According to r²SCAN, the (100) Sr5Ga2 surface [C2/c] (slab thickness = 9.0 Å) has a density of states within about 0.2 eV of the Fermi level of 1.024 states/eV per atom.

At the r2SCAN with spin–orbit coupling level, ScNbIr2Sb2 [Pmn21] (remark: The undoped crystal's own electrons and holes change the coefficient by 10 μV/K or more up to 10¹⁸ per cm³ at 600 K and up to 10¹⁹ at 900 K, and the second set's often at heavier doping and lower temperature too. Those values, of which some even have their sign reversed, hang on the gap, and on giving electrons and holes the same relaxation time. HSE06 gives these bands a gap of 0.94 eV) shows a undoped conductivity over relaxation time (300 K) of 5.8e-05 ×10¹⁸ per Ω m s, a undoped conductivity over relaxation time (600 K) of 0.031 ×10¹⁸ per Ω m s and a undoped conductivity over relaxation time (900 K) of 0.31 ×10¹⁸ per Ω m s.

According to r²SCAN, RbSc2Cl7 [Cmmm] (+1.5% (001) biaxial strain) has a lattice constant a of 8.195 Å, a lattice constant b of 13.32 Å, a lattice constant c of 4.969 Å, a density of 2.593 g/cm³, a mean distance to the nearest neighbour of 2.659 Å and a shortest distance from Rb to its first shell of neighbours of 3.496 Å.

At the r2SCAN+rVV10 level, CdBeTe2 [I-42d] shows a formation energy of -0.47 eV per atom.

At the PET-OMAD-S+D3(BJ) (machine-learned potential) level, ruthenium tetroxide [C2/c] (-2% (100) biaxial strain) shows an energy relative to the unstrained cell of 0.910 meV/atom and a mean in-plane stress, positive in tension of -0.491 GPa.

At the r2SCAN+rVV10 level, US2Br2 [C2/m] shows a net magnetic moment of 0.00 μB per atom.

According to r²SCAN, Ni2PdSi4 [R-3m] has a mean Bader charge (Ni) of -0.97 e, a mean Bader charge (Pd) of -0.45 e and a mean Bader charge (Si) of 0.60 e.

According to r²SCAN, Sr2TiRh4As3 [P-4m2] has a volume of 18.6 Å³ per atom.

At the r2SCAN+rVV10 with HSE06 band edges level, the Nb_Ge defect in alpha-germanium telluride [R3m] (Δμ at the growth limit of lowest defect ΔHf) shows a formation energy with Fermi level at valence band top (charge +3) of 1.90 eV, a formation energy with Fermi level at valence band top (charge +2) of 1.82 eV, a formation energy with Fermi level at valence band top (charge +1) of 1.84 eV, a formation energy with Fermi level at valence band top (charge 0) of 2.03 eV, a formation energy with Fermi level at valence band top (charge -2) of 3.61 eV and a formation energy with Fermi level at valence band top (charge -3) of 4.34 eV.

According to HSE, the N_Si–Sb_Si complex in diamond cubic silicon has a binding energy (positive if they attract) (Fermi level at the valence band's top) of 0.06 eV, a binding energy (positive if they attract) (Fermi level at mid-gap) of 1.10 eV, a binding energy (positive if they attract) (Fermi level at the conduction band's bottom) of 1.45 eV and a binding energy (positive if they attract) (between neutral defects) of 1.67 eV.

According to r2SCAN with spin–orbit coupling, CuMg2GaSe4 [I-42m] has a undoped Seebeck coefficient (a, 900 K) of -682 μV/K and a undoped Seebeck coefficient (c, 900 K) of -715 μV/K.

At the r²SCAN level, Sr2Pd2Ag [Immm] (shear strain of +0.75% between the [010] and [100] directions) shows a density of states within about 0.2 eV of the Fermi level of 0.307 states/eV per atom, an energy relative to the unstrained cell of 0.149 meV/atom and a shear stress of 0.262 GPa.

At the r²SCAN level, Sm2RuGe2 [C2/m] shows a permittivity at 633 nm (ε1) of 5.6 and a permittivity at 633 nm (ε2) of 16.

According to the study of a defect (r2SCAN+rVV10, against HSE06's band edges), the Si_As defect in MgGa2SnAs4 [I-42m] has a defect's formation energy in mid-gap, under the growth that favours it of 1.47 eV.

At the r2SCAN+U level, double perovskite BaPrMn2O6 shows an elastic constant (C11) of 295 GPa, an elastic constant (C12) of 119 GPa, an elastic constant (C13) of 115 GPa, an elastic constant (C33) of 301 GPa, an elastic constant (C44) of 118 GPa and an elastic constant (C66) of 120 GPa.

According to r2SCAN+U+rVV10 with independent particles and r2SCAN+U+rVV10's gap, BaCoTeO6 [P312] (gap: own, wavelength: 589, thickness: 500) has a spread of the onset of absorption between polarisations of 0.18 eV, an absorption coefficient at 589 nm of 1.87 per μm, a limiting solar efficiency of a film 500 nm thick of 22.5 % and an electronic permittivity by independent particles of 5.01.

At the LDA level, 1T-PdSe2 [P-3m1] (-2% uniaxial strain along [0001]) shows a lowest optical phonon at the zone centre (negative if imaginary) of 114.3 cm⁻¹.

At the HSE level, a random solid solution of InP1−xNx (x = 0.067) [P6_3mc] shows a theoretical band gap with spin-orbit coupling of 1.02 eV and a theoretical gap bowing of 6.27 eV.

According to r2SCAN+rVV10, Au2(SeO3)2(SeO4) [Cmc2_1] has an electron mass within layers of 0.39 m_e, an electron density of states mass of 0.83 m_e, an effective density of conduction states at 300 K of 1.9e+19 per cm³, a distance to the next conduction band of 0.21 eV, a hole mass of 3.3 m_e and a hole mass within layers of 2.3 m_e.

At the r²SCAN level, BeSnAsP [Cc] shows an energy above hull of 5 meV/atom, a cohesive energy of 3.60 eV/atom, a density of 4.61 g/cm³ and a formation energy with spin-orbit coupling of -0.270 eV/atom.

At the r²SCAN level, Ca3Cu4 [Cmcm] shows an interband ε2 (3 eV) of 5.1 and an interband ε2 (5 eV) of 3.5.

According to r2SCAN+rVV10 shifted to the HSE06 gap, NaZn2InTe4 [I-42m] has a theoretical onset above band gap of 0.05 eV, an onset of direct absorption at 10 per μm of 2.76 eV, a direct absorption at 589 nm of 2.7 per μm and an efficiency of an ideal solar cell 0.5 μm thick by direct absorption of 22.7 %.

According to r²SCAN, BaRhAuP [P4/nmm] has a formation energy of -0.92 eV per atom.

According to r2SCAN+U, Na2MnGeO4 [Pc] has an elastic constant (C44) of 32.2 GPa, an elastic constant (C55) of 34.4 GPa, an elastic constant (C66) of 21.8 GPa, an elastic constant (C15) of -0.1 GPa, an elastic constant (C25) of -0.8 GPa and an elastic constant (C35) of 0.3 GPa.